First-principles data

| formula | symmetry | functional | γ [mJ/(mol K²)] |
|---|---|---|---|
| MgZn2-type TmRu$_2$ | - | PBEsol with the coupling to phonons | 13.62 |
| ScHf2N3 | P-3m1 | PBEsol with the coupling to phonons | 5.32 |
| Th4CSe3 | R-3m | PBEsol with the coupling to phonons | 17.84 |